DFT results

crystal & symmetry & case & theory & remark & result \\
\hline
Mg3ReN4 & Pmn21 & - & r2SCAN & - & Re 5d orbital occupancy per atom 4.5; DOS-weighted average of E − E$_{VBM}$ over occupied Re 5d states -6.51 eV; N 2p orbital occupancy per atom 4.6; DOS-weighted average of E − E$_{VBM}$ over occupied N 2p states -5.15 eV \\
Bi$_3$SbTe$_6$ & R$\bar{3}$m & - & r2SCAN with spin–orbit coupling & The undoped crystal's own electrons and holes change the coefficient by 10 μV/K or more up to 10¹⁹ per cm³ at 300 K, up to 10²⁰ at 600 K and up to 10²⁰ at 900 K, and the second set's often at heavier doping and lower temperature too. Those values hang on the gap, and on giving electrons and holes the same relaxation time. r2SCAN usually makes a gap too narrow. HSE06 gives these bands a gap of 0.12 eV & a-axis Seebeck coefficient α$_a$ (undoped, T = 300 K) 48 μV/K; a-axis Seebeck coefficient α$_a$ (undoped, T = 600 K) 6 μV/K; a-axis Seebeck coefficient α$_a$ (undoped, T = 900 K) -11 μV/K; thermoelectric power of the undoped crystal parallel to the c axis at room temperature 265 μV/K; thermoelectric power of the undoped crystal parallel to the c axis at 600 K 206 μV/K; thermoelectric power of the undoped crystal parallel to the c axis at 900 K 160 μV/K \\
non-crystalline PbO–Nb$_2$O$_5$–Bi$_2$O$_3$ (55.1 mol% PbO, 23.2 mol% Nb$_2$O$_5$, 21.7 mol% Bi$_2$O$_3$) & - & - & r2SCAN+rVV10 & a learned potential made the glass & ion-clamped dielectric constant 4.79; static permittivity ε$_s$ 27.9 \\
CuSe$_3$ThTl & Cmcm & Tl vacancy & r2SCAN+rVV10 with HSE06 band edges & - & (1-/0) charge transition level above the VBM 0.03 eV; (1-/0) charge transition level below the CBM 2.23 eV \\
LuVBi2 & P4/nmm & - & r2SCAN+rVV10 & the magnetic order is undecided & maximum local magnetic moment 2.32 Bohr magnetons; saturation magnetization 0.00 T; absolute value of the spin polarization at E$_F$ 0.00 %; E(lowest non-FM order) − E(FM) -2 meV per magnetic atom \\
I$_5$InTl$_4$ & Immm & (010) facet, 6.9 Å thin film & PBEsol & - & calculated minimum vertical band gap 2.323 eV \\
Ag$_3$Sn(001) [Pmmn]/SrCaGe(101) [Pnma] stack & - & - & r2SCAN+rVV10 & this method failed a lab check: work of separation & work of separation W$_{sep}$ 1.44 J/m^2 \\
CaO$_4$Tc & I4$_1$/a & - & r2SCAN & - & conduction-band effective mass 3.50 m0 \\